Computed values

When Bi2S3 (Pnma) is measured, the thermal conductivity is 2 W/(m K). At the r2SCAN+rVV10 level, bismuth sulphide (space group R-3m) (at T = 300 K) shows a lattice heat conductivity of 2.7 W/(m K), a phonon thermal conductivity of the isotopically pure crystal of 2.8 W/(m K), a lattice thermal conductivity including grain-boundary scattering (100 nm grains) of 1.9 W/(m K), a lattice thermal diffusivity αL of 1.8 mm²/s, a heat capacity at constant volume (Cv) of 1.50 MJ/(m³ K) and a specific-heat-weighted anharmonic phonon linewidth in percent of frequency of 4.0.
At the r2SCAN meta-GGA level, NbMoAg2Al4 (space group P-4m2) (same cell size and shape as NbMoCu2Al4) shows an average nearest-neighbour interatomic distance of 2.596 Å and an Ag-site bond length averaged over the 12 nearest neighbours of 2.757 Å.
At the G₀W₀@r2SCAN level, Cu3AuH (space group Pm-3m) shows a G0W0 electron lifetime at 2 eV of 11.3 fs, a G0W0 electron inelastic mean free path at 2 eV of 13.5 nm, a G0W0 electron inelastic mean free path at 5 eV of 3.4 nm, an inelastic lifetime τ of 2 eV holes in the G0W0 approximation of 21.3 fs and a G0W0 hole inelastic mean free path at 2 eV of 3.9 nm.
According to r2SCAN meta-GGA, CaAuSb(10-12) surface (space group P6_3mc) (outermost layer Sb, subsurface Au and 2 Ca) has a work function of 3.88 eV.
At the r2SCAN+rVV10 with HSE06 band edges level, the point defect V(O) in Sr4As2O (space group I4/mmm) (remark: further charges may be stable) shows a (2+/+) charge transition level above the VBM of 0.04 eV, a (2+/+) charge transition level below the CBM of 1.79 eV, a (+/0) charge transition level above the VBM of 1.59 eV and a (+/0) charge transition level below the CBM of 0.24 eV.
According to r2SCAN with HSE06 band edges, the point defect Se(Ga) in Ga5P3Se3 (space group Pmm2) (2h position, fractional coordinates 0.5, 0.16, 0.5) (remark: further charges may be stable) has a 300 K emission peak width (FWHM) for capture of a CBM electron by the 0 charge state of 0.38 eV.
According to OFR2, Ti2ZrRuN4 (space group P-6m2) has a density of states within about 0.2 eV of the Fermi energy of 0.723 states/eV per atom.
At the r2SCAN meta-GGA level, Fe3PtP4 (space group Pm) (remark: metallic, and in good metals electrons carry most of the heat) shows a K/μ of 1.81, a longitudinal elastic wave velocity (vl) of 6.47 km s⁻¹, a transverse elastic wave velocity vt of 3.64 km s⁻¹, a vm of 4.05 km s⁻¹, a TD of 525 K and a κph,min of 1.4 W/(m K).